Computed values

Compound & Symmetry & System & Method & Result \\
\hline
Hf₃ZrSn₂ & P4̄m2, no. 115 & - & r²SCAN & wavenumber of the lowest-lying optical phonon at the Brillouin zone centre (negative if imaginary) 60.74 cm-1 \\
Ag2SnSb & Fm-3m & - & r²SCAN & wavenumber of the lowest-lying optical phonon at the Brillouin zone centre (negative if imaginary) 62.96 cm-1 \\
Nb₅Cr & Cmmm, no. 65 & - & PET-OMat-S (machine-learned potential) & wavenumber of the lowest-lying optical phonon at the Brillouin zone centre (negative if imaginary) 117.2 cm-1 \\
Au₂ZnSiS₄ & Pmn2₁, no. 31 & biaxially strained by -3.6% in the (001) plane & r²SCAN & wavenumber of the lowest-lying optical phonon at the Brillouin zone centre (negative if imaginary) -35.00 cm-1 \\
CdAlPSe & R3m, no. 160 & in the ZnAlPSe lattice & LDA & wavenumber of the lowest-lying optical phonon at the Brillouin zone centre (negative if imaginary) 31.45 cm-1 \\
LaAgTe & P4/nmm, no. 129 & under uniaxial strain of -1.5% in the [100] direction & r²SCAN & wavenumber of the lowest-lying optical phonon at the Brillouin zone centre (negative if imaginary) 35.01 cm-1 \\
Ba₂AuAs & R3m, no. 160 & - & PBEsol & wavenumber of the lowest-lying optical phonon at the Brillouin zone centre (negative if imaginary) 51.66 cm-1; κl,avg (300 K) 0.821 W/mK; phonon thermal conductivity perpendicular to the c-axis at 300 K 0.860 W/mK; c-axis κ_lat at 300 K 0.742 W/mK; average κL at 300 K (isotopically pure) 0.821 W/mK \\
BeCd₂Zn₅Se₈ & R3m, no. 160 & - & PBEsol & wavenumber of the lowest-lying optical phonon at the Brillouin zone centre (negative if imaginary) 21.83 cm-1 \\
Sn₈Ge₃Pb₅ & Pm, no. 6 & - & PET-OMAD-S (machine-learned potential) & wavenumber of the lowest-lying optical phonon at the Brillouin zone centre (negative if imaginary) 19.11 cm-1 \\
MoPt2 & Immm & +1.6% biaxial strain in the (100) plane, other dimensions held & HSE06 & wavenumber of the lowest-lying optical phonon at the Brillouin zone centre (negative if imaginary) 104.0 cm-1 \\
Ga₂PN & P4/mmm, no. 123 & biaxially strained by -2.4% in the (001) plane & PET-OMAD-S (machine-learned potential) & wavenumber of the lowest-lying optical phonon at the Brillouin zone centre (negative if imaginary) -250.2 cm-1 \\
Au₄AgIn & C2/m, no. 12 & - & HSE06 & wavenumber of the lowest-lying optical phonon at the Brillouin zone centre (negative if imaginary) 40.96 cm-1 \\
Li₂BaAsP & I4mm, no. 107 & - & PET-MAD-S 1.6 (machine-learned potential) & wavenumber of the lowest-lying optical phonon at the Brillouin zone centre (negative if imaginary) 102.0 cm-1 \\
Li₂AlInSe₄ & I4̄, no. 82 & - & r²SCAN & wavenumber of the lowest-lying optical phonon at the Brillouin zone centre (negative if imaginary) 72.15 cm-1; ε∞ (isotropic average) 4.976; direction-averaged n(0) 2.231; birefringence (ne − no) 0.064 \\
B4AlSb3As2 & Imm2 & +2.25% uniaxial strain along [001] & PET-MAD-S 1.6 (machine-learned potential) & wavenumber of the lowest-lying optical phonon at the Brillouin zone centre (negative if imaginary) 78.91 cm-1 \\
Ba₂CuO₃ & Immm, no. 71 & biaxially strained by +0.75% in the (001) plane & MACE-MPA-0 (machine-learned potential) & wavenumber of the lowest-lying optical phonon at the Brillouin zone centre (negative if imaginary) 83.41 cm-1 \\